Calculated properties

La2MgZrO6 [P2_1/c]
functional: r2SCAN meta-GGA
bulk over shear modulus: 1.92
longitudinal sound speed: 6.41 km/s
transverse sound speed: 3.55 km/s
mean sound speed: 3.95 km/s
Debye temperature: 497 K
minimum lattice thermal conductivity: 1.3 W/(m K)

YMg5Ir [Cmcm]
functional: r2SCAN meta-GGA
states at the Fermi level: 0.37 per eV per atom

Ti11B18C2 [P-6m2]
functional: r2SCAN meta-GGA
density: 4.57 g/cm³
energy above competing phases: 4 meV/atom
cohesive energy: 6.84 eV/atom
states at Fermi level: 0.12 per eV per atom

C18H24CuN2O12 [P-1]
functional: r2SCAN+rVV10
other spins edge below the valence band top: 0.06 eV
other spins edge above the conduction band bottom: 0.01 eV

MgHg2Te3 [Cmc21], holes
functional: r2SCAN+SOC
remark: The undoped crystal's own electrons and holes change the coefficient by 10 μV/K or more up to 10¹⁸ per cm³ at 600 K and up to 10¹⁹ at 900 K, and the second set's often at heavier doping and lower temperature too. Those values, of which some even have their sign reversed, hang on the gap, and on giving electrons and holes the same relaxation time. r2SCAN usually makes a gap too narrow. HSE06 gives these bands a gap of 0.83 eV
highest power factor over relaxation time (300 K): 4.9 ×10¹⁰ W/(m K² s)
highest power factor over relaxation time (600 K): 14 ×10¹⁰ W/(m K² s)
highest power factor over relaxation time (900 K): 24 ×10¹⁰ W/(m K² s)

Ni3Cu2Al2 [C2/m]
functional: r2SCAN meta-GGA
states at the Fermi level: 0.49 per eV per atom

ordered Hf0.5Zr1.5S3 [C2/m]
functional: r2SCAN meta-GGA
plasma frequency: 3.85 eV
rms Fermi velocity: 5.10 ×10⁵ m/s
resistivity times mean free path: 17.9 ×10⁻¹⁶ Ω m²
lowest plasma frequency: 3.03 eV
highest plasma frequency: 4.30 eV
resistivity times mean free path along best axis: 15.0 ×10⁻¹⁶ Ω m²

CaSn3 [Pm-3m]
functional: r2SCAN meta-GGA
shear modulus: 27.3 GPa
Young's modulus: 69.3 GPa
Poisson ratio: 0.27
density: 6.18 g/cm³
hydrostatic bulk modulus: 49.7 GPa
universal anisotropy index: 0.05
experiment: density 5.989 g/cm³ (298 K)